Calculated properties

compound & space group & functional & result \\
\hline
intermetallic Zr$_{2}$AgCd & #99 & DFT (r2SCAN) & unit cell volume 84.32 Å³; number of formula units Z 1 \\
L12 FePd$_{3}$ & #221 & DFT (r2SCAN) & unit cell volume (Z = 1) 57.52 Å³ \\
intermetallic W$_{2}$Mo$_{2}$Co & #1 & PET-OMat-S (machine-learned potential) & unit cell volume (Z = 1) 75.46 Å³ \\
intermetallic TiPtHg & #129 & DFT-LDA & unit cell volume 99.06 Å³; number of formula units Z 2 \\
palladium aluminum telluride (Pd$_{8}$AlTe$_{2}$) & #12 & DFT (r2SCAN) & unit cell volume 364.8 Å³; number of formula units Z 2 \\
Ba5Mn2SbO10 & I4/mmm & PBE+U & unit cell volume 595.4 Å³; number of formula units Z 2 \\
AgCdC12 & P6/mmm & DFT (PBEsol) & unit cell volume (14 atoms) 201.0 Å³ \\
intermetallic InPt & #221 & PW91 & unit cell volume 36.43 Å³; number of atoms in the cell 2 \\
barium strontium tin oxide (Ba$_{2}$SrSn$_{3}$O$_{9}$) & #65 & MACE-MPA-0+D3(BJ) (machine-learned potential) & unit cell volume 423.4 Å³; number of formula units Z 2; volume per atom 14.11 Å³ \\
Ti5CrSn2O & Cm & DFT (PBEsol) & unit cell volume (18 atoms) 270.9 Å³ \\
geikielite (MgTiO3) & R-3 & DFT-LDA & unit cell volume (hexagonal axes) 299.9 Å³; number of formula units Z 6 \\
hexagonal diamond elemental silicon & #194 & Tersoff (force field) & unit cell volume (4 atoms) 80.14 Å³ \\
barium zinc bismuth hydride (BaZnBiH) & #156 & LAK & unit cell volume (Z = 1) 105.7 Å³; volume per atom 26.41 Å³ \\
Sc$_{2}$SiSe & #63 & PET-MAD-S 1.6 (machine-learned potential) & unit cell volume 306.3 Å³; number of atoms in the cell 16; volume per atom 19.14 Å³ \\
intermetallic V$_{2}$RuNi$_{3}$ & #123 & DFT (r2SCAN) & unit cell volume 70.66 Å³; number of atoms in the cell 6 \\
Au & Fm-3m & RPBE & unit cell volume 74.04 Å³; number of atoms in the cell 4 \\
Sr$_{2}$CaNBi & #123 & PET-MAD-S 1.6 (machine-learned potential) & unit cell volume 134.4 Å³; number of atoms in the cell 5; volume per atom 26.88 Å³ \\
erbium yttrium selenide (ErYSe$_{2}$) & #123 & DFT (r2SCAN) & unit cell volume (4 atoms) 93.36 Å³ \\
Pb3SnTi2O9 & P4/mmm & MACE-MPA-0 (machine-learned potential) & unit cell volume (15 atoms) 195.5 Å³ \\
iron copper germanide (FeCuGe$_{4}$) & #140 & DFT (r2SCAN) & unit cell volume 356.2 Å³; number of formula units Z 4 \\
cadmium zinc vanadium selenide (Cd$_{3}$Zn$_{12}$VSe$_{16}$) & #160 & DFT (r2SCAN) & unit cell volume (hexagonal axes) 2301 Å³; number of formula units Z 3 \\
ordered Sn$_{0.2}$Si$_{0.8}$C & #8 & GFN1-xTB (tight binding) & unit cell volume 232.6 Å³; number of atoms in the cell 20 \\
barium cobalt arsenide (BaCo$_{2}$As$_{2}$) & #139 & DFT (PBE) & unit cell volume 203.3 Å³; number of formula units Z 2 \\
HgCd$_{4}$Se$_{4}$Te & #44 & DFT-LDA & unit cell volume (20 atoms) 576.1 Å³ \\
MoCu & R-3m & DFT (PBEsol) & unit cell volume (hexagonal axes) 81.68 Å³; number of atoms in the cell 6 \\
LaY4As5 & C2/m & DFT (r2SCAN) & unit cell volume (Z = 2) 514.0 Å³ \\
intermetallic Y$_{8}$CrIn$_{3}$ & #186 & DFT (PBE) & unit cell volume (24 atoms) 672.0 Å³ \\
TlPF$_{6}$ (thallous hexafluorophosphate) & #148 & r2SCAN+rVV10 & unit cell volume (hexagonal axes, 24 atoms) 329.0 Å³ \\
platinum lead telluride (Pt$_{3}$Pb$_{2}$Te$_{2}$) & #59 & r2SCAN+rVV10 & unit cell volume 340.9 Å³; number of formula units Z 2 \\
scandium indium hafnium selenide (Sc$_{3}$In$_{3}$HfSe$_{8}$) & #166 & DFT (PBEsol) & unit cell volume (hexagonal axes, Z = 3) 1140 Å³ \\
AgCuAl3 & I4mm & DFT (r2SCAN) & unit cell volume 151.0 Å³; number of atoms in the cell 10 \\
MgMnTe2 & I-42d & DFT (PBE) & unit cell volume 522.6 Å³; number of atoms in the cell 16 \\